{"formula": "Ti3PtO", "sg": "Cmcm", "xc": "r2SCAN", "enthalpy of formation [eV/atom]": -1.61}
{"formula": "Ca-Hf-Ga compound CaHfGa", "sg": "No. 129", "xc": "PBEsol", "enthalpy of formation [eV/atom]": -0.26}
{"formula": "MgCd₄Se₅ (magnesium cadmium selenide)", "sg": "No. 119", "xc": "optB86b-vdW", "enthalpy of formation [eV/atom]": -0.70}
{"formula": "K₂Li₂ThSe₄ (potassium lithium thorium selenide)", "sg": "No. 12", "xc": "r²SCAN+rVV10", "enthalpy of formation [eV/atom]": -1.70}
{"formula": "ScWAs₃ (scandium tungsten arsenide)", "sg": "No. 2", "xc": "r²SCAN+rVV10", "enthalpy of formation [eV/atom]": -0.60}
{"formula": "HgS (mercury sulfide)", "sg": "No. 194", "xc": "MS0", "remark": "doubtful: it relaxed to a cell whose proportions differ from the given one's by over 8%", "enthalpy of formation [eV/atom]": -0.07, "experiment": "HgS (P3121): formation enthalpy = -58.16 kJ/mol (298 K, red form)"}
{"formula": "Sr5Sn2As6", "sg": "Pbam", "xc": "r2SCAN", "enthalpy of formation [eV/atom]": -1.09}
{"formula": "Y-Co-In compound Y₆Co₂In", "sg": "No. 71", "xc": "r²SCAN+rVV10", "enthalpy of formation [eV/atom]": -0.23}
{"formula": "La₄Zn₃Si (lanthanum zinc silicide)", "sg": "No. 123", "xc": "r2SCAN", "enthalpy of formation [eV/atom]": -0.39}
{"formula": "Y-Rh-Cu compound Y₂Rh₃Cu", "sg": "No. 166", "xc": "PBEsol", "enthalpy of formation [eV/atom]": -0.63}
{"formula": "KLaF4", "sg": "P4/mmm", "xc": "PET-MAD-S 1.6 (machine-learned potential)", "enthalpy of formation [eV/atom]": -4.04}
{"formula": "Cs2Au3H6", "sg": "C2/m", "xc": "r2SCAN", "enthalpy of formation [eV/atom]": -0.19}
{"formula": "CsTl2F3", "sg": "Pmc21", "xc": "r²SCAN+rVV10", "enthalpy of formation [eV/atom]": -2.20}
{"formula": "Ca-In-Sn compound Ca₂In₅Sn₅", "sg": "No. 2", "xc": "r2SCAN", "enthalpy of formation [eV/atom]": -0.21}
{"formula": "Sn₄TiSe₈Te₂", "sg": "No. 156", "xc": "r²SCAN+rVV10", "enthalpy of formation [eV/atom]": -0.51}
{"formula": "Pb₃Mg₂S₅ (lead magnesium sulfide)", "sg": "No. 12", "xc": "HSE06", "enthalpy of formation [eV/atom]": -0.87}